Computed values

r2SCAN with HSE06 band edges predicts that Al<sub>i</sub> in monoclinic gallium oxide (at the allowed chemical potentials that minimize its formation energy) (remark: further charges may be stable) has a midgap formation energy of 0.20 eV.

r2SCAN+rVV10 predicts that I222 Ag2BaSnS4(001) on F-43m InSb(110) has an interface separation energy of 0.298 J/m2, a shortest nearest-neighbour distance across the interface of 2.88 angstrom and an interfacial dipole energy of 0.311 eV.

hybrid DFT (HSE06) gives orthorhombic Sr<sub>5</sub>TaN<sub>5</sub> (#57) a theoretical minimum direct band gap of 2.11 eV, a theoretical E<sub>g</sub> (with SOC) of 2.06 eV and a theoretical direct gap E<sub>g</sub>,dir with spin-orbit coupling included of 2.11 eV.

r2SCAN+rVV10 with HSE06 band edges predicts that Sb on Se's site in monoclinic InSe (C2/m) (in the growth that favours it most) (remark: further charges may be stable) has an E<sub>f</sub>(q = +3, E<sub>F</sub> = E<sub>VBM</sub>) of 0.99 eV, an E<sub>f</sub>(q = +2, E<sub>F</sub> = E<sub>VBM</sub>) of 1.21 eV, an E<sub>f</sub>(q = +1, E<sub>F</sub> = E<sub>VBM</sub>) of 1.06 eV, an E<sub>f</sub>(q = 0, E<sub>F</sub> = E<sub>VBM</sub>) of 1.48 eV and an E<sub>f</sub>(q = -1, E<sub>F</sub> = E<sub>VBM</sub>) of 1.70 eV.

r2SCAN+rVV10 predicts that Ba3CaS4 (P4/mmm) has a first-order pressure coefficient of the electronic gap of -48.1 meV/GPa, a theoretical band-gap deformation potential dE_g/d ln V of 2.34 eV, a theoretical volume deformation potential of the minimum direct band gap of 2.34 eV and a hydrostatic bulk modulus of 48.7 GPa.

r2SCAN with HSE06 band edges gives La vacancy in La4Bi2O9 (P1) (site 1a at 0.05 0.68 0.36) (remark: further charges may be stable) a ZPL energy for electron capture by the 0 charge state of 2.16 eV, a Franck–Condon shift for electron capture at charge 0 of 1.18 eV, a mean phonon energy ħω for electron capture at q = 0 of 69 meV, a classical nonradiative multiphonon (NMP) barrier for electron capture in charge state 0 of 0.20 eV, an emission maximum assuming radiative electron capture by a center of charge 0 of 0.98 eV and a full width at half maximum of the emission band at room temperature for electron capture at charge 0 of 0.72 eV.

r2SCAN with HSE06 band edges gives V<sub>Y</sub> in orthorhombic barium yttrium oxide (BaY<sub>2</sub>O<sub>4</sub>) (#62) (4c position, (x, y, z) = (0.07, 0.25, 0.39)) (remark: further charges may be stable) a ZPL energy for electron capture by the -2 charge state of 3.01 eV, a mean phonon energy ħω for electron capture at q = -2 of 46 meV and an emission maximum assuming radiative electron capture by a center of charge -2 of 2.04 eV.

DFT (r2SCAN) predicts that the (116) surface plane of tetragonal CaCo<sub>2</sub>Ge<sub>2</sub> (#139) has a WF of 3.9 eV.

r2SCAN+rVV10 gives Tl3TiSb3S8 (R-3m) an electric field gradient (EFG) V<sub>zz</sub> at antimony nuclei of -1.96 ×10²¹ V/m², an asymmetry parameter of the electric field gradient at Sb of 0.70, an unsigned quadrupole coupling constant (QCC) of Sb of 25.7 MHz and a highest NQR transition frequency for Sb of 7.16 MHz.

r2SCAN+rVV10 gives monoclinic La<sub>2</sub>Al<sub>2</sub>Ge<sub>3</sub> (#12) a theoretical VBM–CBM gap of 0.0 eV.

r2SCAN + SOC gives monoclinic NaC<sub>2</sub>N<sub>3</sub> (#14) a valence-band spin-splitting energy of 0.00 meV, a linear spin-splitting coefficient for holes of 0.00 eV Å, a spin-splitting energy ΔE (CB) of 0.00 meV and a k-linear conduction-band spin-splitting coefficient of 0.00 eV Å.

r2SCAN+rVV10 predicts that Co<sub>2</sub>FeAl(110) on a palladium(110) substrate has an interface separation energy of 4.45 J/m2, a shortest nearest-neighbour distance across the interface of 2.45 angstrom and a CPD of 0.00 eV.

r2SCAN+rVV10 with HSE06 band edges predicts that O<sub>Se</sub> in monoclinic BaAsSe<sub>3</sub> (#14) (4e site at (0.13, 0.19, 0.95), most favorable growth conditions for the defect) (remark: further charges may be stable) has a midgap formation energy of 0.56 eV.

r2SCAN+rVV10 gives orthorhombic RbAgThSe<sub>3</sub> (#63) (remark: without LO-TO splitting) a top zone-centre optical mode of 192 1/cm.

DFT (r2SCAN) predicts that trigonal HfTa<sub>3</sub>Si<sub>2</sub>C<sub>6</sub> (#156) has a mean atomic volume of 13 A^3/atom.

r2SCAN with HSE06 band edges gives V<sub>O</sub> in triclinic Y<sub>2</sub>MoO<sub>3</sub>(SeO<sub>3</sub>)<sub>3</sub> (#2) (lattice site 2i, frac. coords [0.04, 0.19, 0.39]) (remark: further charges may be stable) an ε(+/2+) − E<sub>v</sub> of 1.70 eV, an E<sub>c</sub> − ε(+/2+) of 2.48 eV, an ε(0/+) − E<sub>v</sub> of 2.14 eV and an E<sub>c</sub> − ε(0/+) of 2.05 eV.